We ran r2SCAN on Pd8In (I4/mmm) and found that its formation energy is -0.23 eV per atom.

When 312 MAX phase Ti₃GeC₂ is calculated with r2SCAN, the formation energy is -0.95 eV per atom.

We ran r2SCAN on SbN (R3m) and found that its formation energy is 0.65 eV per atom.

When Pt₃Ni₂Au (P4/mmm) is calculated with PBEsol, the formation energy is -0.03 eV per atom.

We ran HSEsol on Mg₅Se₄S (I4̄m2) and found that its formation energy is -1.44 eV per atom.

We ran r²SCAN+rVV10 on In2SbP (Cm) and found that its formation energy is -0.24 eV per atom.

When HfSnO₄ (Pmmm) is calculated with LDA, the formation energy is -3.02 eV per atom.

We ran r2SCAN on Fr₂YbF₆ (P6̄2m) and found that its formation energy is -3.07 eV per atom.

We ran HSE06 on Hf₂CuB₂ (Cmmm) (remark: doubtful: it includes the strain energy of another functional's geometry) and found that its formation energy is -0.66 eV per atom.

We ran r2SCAN on Cs₄BiSbO₅ (Cm) and found that its formation energy is -1.58 eV per atom.

When PbYIO₆ (P3̄1c) is calculated with r2SCAN, the formation energy is -1.56 eV per atom.

We ran r2SCAN on Hf2MoIr (Fm-3m) and found that its formation energy is -0.64 eV per atom.